1. Bi2ScO6 (P321): r2SCAN ε2 at 3 eV excluding the intraband (Drude) term 3.3, ε2 at 5 eV excluding the intraband (Drude) term 3.0
2. V4MoSb4 (I4/m, #87): r2SCAN ρ × λ (worst axis) 41.8 ×10⁻¹⁶ Ω m²
3. C26H24N2O10S2Zn (P-1): r2SCAN+rVV10 E_above_hull 211 meV atom⁻¹, atomization energy per atom 5.00 eV per atom, crystal density 1.76 g/cm³
4. I41md NbAs(001) on P213 CoSi(100): r2SCAN+rVV10 shortest interatomic distance across the interface 2.29 Å